* Cs2HgI [Cmcm]: DFT (PBEsol) unit cell volume (16 atoms) 858.9 Å³
* PtIn3 [Pnma]: r2SCAN meta-GGA unit cell volume (16 atoms) 345.3 Å³
* CoPtAl5 [Cm]: EAM (force field) unit cell volume 211.6 Å³, number of atoms in the cell 14
* Ru2RhAl3 [Cmmm]: SevenNet-l3i5 (machine-learned potential) unit cell volume 161.4 Å³, number of atoms in the cell 12
* Ti4MoCo [Cmmm]: r2SCAN meta-GGA unit cell volume (12 atoms) 187.7 Å³, volume per atom 15.64 Å³
* Cd3Hg3S4Se2 [P3m1]: DFT-LDA unit cell volume (Z = 1) 306.3 Å³
* InGaBi2 [P3m1]: DFT (PBE) unit cell volume 147.3 Å³, number of formula units Z 1, volume per atom 36.83 Å³
* SC16 AlAs: MACE-MPA-0+D3(BJ) (machine-learned potential) unit cell volume 335.6 Å³, number of formula units Z 8, volume per atom 20.98 Å³
* InSb [P4/nmm]: HSE06 hybrid DFT unit cell volume (Z = 2) 116.0 Å³
* SrB2PbO6 [R-3]: BEEF-vdW unit cell volume (hexagonal axes) 399.1 Å³, number of atoms in the cell 30
* CsTmCrO4 [Imm2]: PBE+U unit cell volume 628.0 Å³, number of formula units Z 4, volume per atom 22.43 Å³
* Ti2VIr [Fm-3m]: DFT (PBEsol) unit cell volume 230.7 Å³, number of atoms in the cell 16